Q: What does r²SCAN+SOC give for Co₄NbZn (F4̄3m, cubic)?
A: The magnetic polarization J (spin only) is 0.85 T.

Task: estimate the r²SCAN+SOC result for Co₂Pd (Pnma, orthorhombic).
Answer: magnetic polarization J (spin only) 1.30 T

Q: What does r²SCAN+SOC give for F₆InTl₂V (P1̄, triclinic)?
A: The magnetic polarization J (spin only) is 0.13 T.

Task: estimate the r²SCAN+SOC result for C₁₂H₂₄MnN₁₀O₈ (P1̄, triclinic).
Answer: magnetic polarization J (spin only) 0.12 T

Q: What does r²SCAN+SOC give for Co2Ir (C2/m)?
A: The magnetic polarization J (spin only) is 1.43 T.

Q: What does r²SCAN+SOC give for Fe₁₅Ir (Pm3̄m, cubic)?
A: The magnetic polarization J (spin only) is 2.48 T.

Q: What does r²SCAN+SOC give for AuNi₂Pd₆ (C2/m, monoclinic)?
A: The magnetic polarization J (spin only) is 0.32 T.

Task: estimate the r²SCAN+SOC result for BaMnCuAs2 (I-4m2).
Answer: magnetic polarization J (spin only) 0.42 T

Task: estimate the r²SCAN+SOC result for EuLi₂S₄Si (I4̄2m, tetragonal).
Answer: magnetic polarization J (spin only) 0.51 T

Q: What does r²SCAN+SOC give for CrNi₂Pd (P4/mmm, tetragonal)?
A: The magnetic polarization J (spin only) is 0.17 T.

Q: What does r²SCAN+SOC give for CoFe2Se4 (Cm)?
A: The magnetic polarization J (spin only) is 0.10 T.

Task: estimate the r²SCAN+SOC result for Co₆NbSc₅ (Immm, orthorhombic).
Answer: magnetic polarization J (spin only) 0.17 T

Q: What does r²SCAN+SOC give for Ni₂PdPt (Cmmm, orthorhombic)?
A: The magnetic polarization J (spin only) is 0.55 T.

Q: What does r²SCAN+SOC give for MnPt5Sb (P4/mmm)?
A: The magnetic polarization J (spin only) is 0.46 T.

Q: What does r²SCAN+SOC give for CoCr₂Rh₉ (P4/mmm, tetragonal)?
A: The magnetic polarization J (spin only) is 0.05 T.

Q: What does r²SCAN+SOC give for AgF₆HMn (P1, triclinic)?
A: The magnetic polarization J (spin only) is 0.31 T.

Q: What does r²SCAN+SOC give for YFe4Si2 (Pnnm)?
A: The magnetic polarization J (spin only) is 1.07 T.

Task: estimate the r²SCAN+SOC result for MgMnSc₂ (P4/mmm, tetragonal).
Answer: magnetic polarization J (spin only) 0.38 T

Q: What does r²SCAN+SOC give for Co₆P₄Ti (P6̄m2, hexagonal)?
A: The magnetic polarization J (spin only) is 0.38 T.

Q: What does r²SCAN+SOC give for Al₂Fe₅V (I4/mmm, tetragonal)?
A: The magnetic polarization J (spin only) is 1.26 T.

Task: estimate the r²SCAN+SOC result for LiCrH4 (I41/amd).
Answer: magnetic polarization J (spin only) 0.83 T

Q: What does r²SCAN+SOC give for Ni₄Pd₅ (I4/mmm, tetragonal)?
A: The magnetic polarization J (spin only) is 0.50 T.

Task: estimate the r²SCAN+SOC result for Sc2NbMn5B2 (P4/mbm).
Answer: magnetic polarization J (spin only) 0.88 T

Task: estimate the r²SCAN+SOC result for Cr₂Ni₉Rh (P4/mmm, tetragonal).
Answer: magnetic polarization J (spin only) 1.08 T